{"formula": "Ca2PaS4", "sg": "Pbam", "xc": "r2SCAN shifted to the HSE06 gap", "static refractive index n(0)": 2.23, "electronic dielectric constant": 4.96, "real refractive index (589 nm)": 2.35, "Δn (long-wavelength limit)": 0.031, "birefringence Δn at 589 nm": 0.047, "photon energy at which the direct absorption coefficient reaches 1 μm⁻¹ [eV]": 2.25}
{"formula": "Sr2Ca(PO4)2", "sg": "R-3m", "xc": "r2SCAN shifted to the HSE06 gap", "static refractive index n(0)": 1.71, "electronic dielectric constant": 2.92, "real refractive index (589 nm)": 1.72, "Δn (long-wavelength limit)": 0.010, "birefringence Δn at 589 nm": 0.010, "Abbe coefficient": 72}
{"formula": "BaFeF6", "sg": "I4/mmm", "xc": "r2SCAN+U shifted to the HSE06 gap", "static refractive index n(0)": 1.55, "electronic dielectric constant": 2.40, "real refractive index (589 nm)": 1.99, "Δn (long-wavelength limit)": 0.036, "birefringence Δn at 589 nm": 0.573, "photon energy at which the direct absorption coefficient reaches 1 μm⁻¹ [eV]": 2.00}
{"formula": "CaAg2MnBr6", "sg": "R-3", "xc": "r2SCAN+U+rVV10 shifted to the HSE06 gap", "static refractive index n(0)": 1.96, "electronic dielectric constant": 3.83, "real refractive index (589 nm)": 2.00, "Δn (long-wavelength limit)": 0.021, "birefringence Δn at 589 nm": 0.024, "Abbe coefficient": 28}